First-principles data

| Compound | Symmetry | Theory | Remark | Result |
|---|---|---|---|---|
| cubic Al7Cu16Er6 | Fm-3m | DFT (r2SCAN) | 4f moments left out | net moment 0.00 μB/formula unit |
| tetragonal Ni15MnSb4 | P4/mmm | DFT (r2SCAN) | - | total magnetic moment per formula unit 6.76 μB |